Calculated properties

When C54-TiSi2 (temperature: 1600) is calculated with PET-MAD, by classical dynamics at 300 K, the linear thermal expansion at 300 K in dynamics under a universal potential is 14.8 10⁻⁶/K.